DFT results

- Rb2ZnI4 [P21/m]: r2SCAN+rVV10 net magnetic moment 0.00 μB/formula unit
- Mn1 Pt1 Te2 [Pmma]: DFT-PBE (remark: another spin order may be lower) net moment per formula unit 3.22 μB
- Ca1 F4 S2 Y2 [I4/mmm]: DFT-r2SCAN net moment 0.00 μB/formula unit
- potassium nitrate phase IV [Pnma]: DFT-r2SCAN total magnetic moment 0.00 μB/formula unit
- Al7 Cu8 In1 S32 Zn16 [I-42m]: B3LYP magnetic moment 0.00 μB/formula unit
- N2 Nb1 Y1 [P63/mmc]: DFT-r2SCAN total magnetization 0.00 μB per formula unit
- TaPt3 [Pm-3m]: DFT-r2SCAN magnetic moment per formula unit 0.00 μB
- sodium hexafluoroantimonate (NaSbF6) [R-3]: DFT-r2SCAN net moment 0.00 μB/formula unit
- orthorhombic VIr: PBE0 (remark: in its own antiferromagnetic order) magnetic moment per formula unit 0.00 μB
- potassium hexafluoroiridate(IV) (K2IrF6) [P-3m1]: DFT-PBE magnetic moment 1.00 μB/formula unit
- Ru2PtGa4 [Amm2]: DFT-r2SCAN (remark: the magnetic order is undecided) net magnetic moment 0.24 μB per formula unit
- Hf1 Nb1 O4 [P-1]: SCAN total spin moment per formula unit 0.00 μB
- O6 Ru1 Sr2 Zr1 [P4/mmm]: DFT-r2SCAN (remark: another spin order may be lower) net moment per formula unit 2.00 μB
- Ag3 Ge1 Pd6 [C2/m]: DFT-r2SCAN net moment 0.00 μB/formula unit
- Ni2SbTe [P-6m2]: DFT-r2SCAN total spin moment per formula unit 0.00 μB
- Sn1 Ti1 [P63mc]: DFT-PBE (remark: another spin order may be lower) total spin moment per formula unit 0.83 μB
- F4 Li3 Mn3 O4 [C2/m]: DFT-r2SCAN (remark: another spin order may be lower) total spin moment 12.00 μB per formula unit
- Li4 O5 Te1 [I4/m]: DFT-r2SCAN net moment per formula unit 0.00 μB
- Cu3 Sn1 [P63/mmc]: DFT-r2SCAN total spin moment 0.00 μB/formula unit
- ErCuPb [P63mc]: DFT-HSE06 (remark: other calculations of this phase find no net moment) total magnetic moment 3.03 μB per formula unit
- Mn3As [P4/nmm]: r2SCAN+rVV10 (remark: the magnetic order is undecided) magnetic moment 0.00 μB per formula unit
- Cl6 Tl2 V1 [Fm-3m]: DFT-PBEsol (remark: another spin order may be lower) M_tot per f.u. 1.00 μB
- Al2 B6 Co1 [R-3m]: DFT-PBE (remark: another spin order may be lower) total spin moment per formula unit 1.78 μB
- C1 Hf2 [R-3m]: r2SCAN+D4 net moment per formula unit 0.00 μB
- B1 Gd1 Si1 [P-6m2]: r2SCAN+rVV10 total magnetic moment per formula unit 0.00 μB
- Gd2CCl [R-3m]: BEEF-vdW magnetic moment per formula unit 14.21 μB
- Fe2P2O7 [C2/m]: DFT-PBEsol (remark: other calculations of this phase find no net moment) magnetic moment per formula unit 8.00 μB
- Ag1 Al1 Ti1 [Imma]: DFT-r2SCAN net magnetic moment 1.45 μB/formula unit
- Mn1 S2 Sc1 [P4/mmm]: DFT (LDA) (remark: another spin order may be lower) total magnetic moment 3.68 μB/formula unit
- Li4Co [I4/m]: DFT-HSE06 (remark: another spin order may be lower) total spin moment 1.94 μB per formula unit
- Co1 Si3 Tm1 [Cmmm]: DFT-r2SCAN (remark: 4f moments left out) magnetic moment 0.00 μB/formula unit
- Cl8 Li1 Na2 Np1 [P2/m]: r2SCAN+U total spin moment 2.00 μB/formula unit